DFT results

[r2SCAN] Mg9W12(OH)2S24Br16 [P3]: magnetic moment per formula unit = 0.00 μB